Crystal; Space group; Functional; Distance to the next valence band [eV]
RbAg2Cl3; Immm; r²SCAN+rVV10; 0.56
Na3As (sodium arsenide); Fm-3m; DFT-r2SCAN; 0.00